First-principles data

| crystal | symmetry | method | ER of the wire-grid polarizer (WGP) at 365 nm [dB] | TM transmittance of the wire-grid polarizer at 365 nm [%] |
|---|---|---|---|---|
| monoclinic O5SbV | No. 15 | Meep, on r2SCAN+rVV10 with the gap of HSE06 | 0.0 | 96 |
| tetragonal Ag3Ba2Bi4Li | No. 99 | Meep, on r2SCAN | 25.8 | 66 |
| tetragonal GaMnNi2 | No. 139 | Meep, on r2SCAN+rVV10 | 26.3 | 66 |
| monoclinic Cr2S4Ti | No. 12 | Meep, on r2SCAN | 19.0 | 70 |